We ran r²SCAN+rVV10 on the point defect Cr_Si in cubic BaSi2 (1/16 substitution) (remark: doubtful: the moment doesn't fit the electron count, so bands are partly filled on this k-mesh) and found that its net spin magnetic moment per cell is 4.813 Bohr magnetons and its highest spin magnetic moment among all atomic sites is 3.791 Bohr magnetons.